## GdSn₅P₄ [R3̄m]
r²SCAN results
formation enthalpy: -0.26 eV per atom

## Ti₂NbRu₃ [P4/mmm]
r²SCAN results
c-axis resistivity scaling figure of merit (ρ_0λ): 26.21 10⁻¹⁶ Ω m²

## dicalcium magnesium disilicate (Ca₂MgSi₂O₇) [P4̄2₁m]
r²SCAN results
formation enthalpy: -3.22 eV per atom
experimental value: formation enthalpy -3876.9 kJ/mol (298 K)

## Ge3Si3N8 [P-6], -1.5% biaxial strain in the (0001) plane
PET-OMAD-S (machine-learned potential) results
strain energy: 7.236 meV/atom
mean in-plane stress σ_∥ (positive = tensile): -6.822 GPa

## L12 NbZn₃
GGA-PBEsol results
Debye temperature (elastic): 425.3 K

## WRe₂Al [P6₃/mmc]
r²SCAN results
volume per atom: 15.0 Å³ per atom

## YNi₂P₂ [I4/mmm]
GGA-PBEsol results
elastic modulus C33: 267.3 GPa
elastic modulus C44: 115.5 GPa
ν_H: 0.258
polycrystalline longitudinal sound velocity: 6.627 km/s
aggregate shear-wave velocity V_S: 3.786 km/s
Debye temperature (elastic): 524.1 K

## alpha-magnesium hydride, [110] axis strained uniaxially by +1%
GGA-PBEsol results
Hill shear modulus: 32.58 GPa
E_VRH: 80.35 GPa
strain energy: 0.256 meV/atom
ν_H: 0.233
polycrystalline longitudinal sound velocity: 8.059 km/s

## KHPOF₅ [P2₁]
r²SCAN+rVV10 results
mass density: 2.22 g/cm^3
energy above the convex hull of competing phases: 60 meV/atom
E_coh: 4.19 eV per atom

## NaAlS2 [I4/mcm]
GGA-PBEsol results
mass density: 2.44 g/cm^3

## niobium carbide (NbC) [P6̄m2], keeping the MoC lattice
r²SCAN results
density of states N(E) averaged over approximately E_F ± 0.2 eV: 0.648 states/eV per atom
⟨v_F⟩: 4.433 10⁵ m/s
free-carrier plasma energy averaged over all directions: 6.086 eV
ω_p (basal plane): 6.104 eV
Drude plasma energy ħω_p along the c axis: 6.051 eV
directionally averaged resistivity–mean free path product: 6.697 10⁻¹⁶ Ω m²

## sodium sulfide (Na₂S) [P6₃mc]
r²SCAN+rVV10 results
remark: without LO-TO splitting
ω_max(Γ): 256 cm⁻¹

## In₂AlN₃ [P3̄m1]
PBEsol on HSE06 bands + SOC results
directionally averaged electron mobility at 300 K: 1318 cm2/V·s
electron mobility in the ab plane at 300 K: 1271 cm2/V·s
electron mobility along the c axis at 300 K: 1411 cm2/V·s
electron mobility along the stress direction at 300 K: 1411 cm2/V·s
average μ_e perpendicular to the stress direction at T = 300 K: 1271 cm2/V·s
hole mobility μ_h at 300 K (averaged over directions): 71.07 cm2/V·s

## CrMoO₄ [Pc]
r²SCAN+U results
mass density: 5.58 g/cm^3
energy above the convex hull of competing phases: 40 meV/atom

## LaPt₂Si₂ [I4/mmm]
r²SCAN results
mass density: 10.60 g/cm^3
energy above the convex hull of competing phases: 101 meV/atom
E_coh: 6.01 eV per atom
DOS(E_F): 0.56 per eV per atom

## VB2 [P63/mmc]
r²SCAN results
mass density: 4.85 g/cm^3
energy above the convex hull of competing phases: 95 meV/atom
E_coh: 6.36 eV per atom
DOS(E_F): 0.19 per eV per atom
experimental value: VB2 (P6/mmm): cohesive energy 438.2 kcal/mol (derived from formation enthalpy at 298 K); VB2 (hexagonal, P6/mmm): density 5.1 g/cm³ (theoretical density)